Formula & Method & Result \\
\hline
FePd(100)/WC(10$\bar{1}$0) interface & r²SCAN+rVV10 & shortest distance across the interface 1.88 Å \\
Zr$_5$Al$_3$C(10$\bar{1}$0)/MoSe$_2$(0001) interface & r²SCAN+rVV10 & shortest distance across the interface 2.46 Å; interfacial dipole 0.102 eV \\
Ba$_3$SnO(110)/hexagonal MoS$_2$(0001) interface & r²SCAN+rVV10 & shortest distance across the interface 3.05 Å; interfacial dipole -2.91 eV \\
Pt$_3$Si(10$\bar{1}$)/Mg$_2$NF(101) interface & r²SCAN+rVV10 & shortest distance across the interface 1.72 Å; interfacial dipole 2.36 eV \\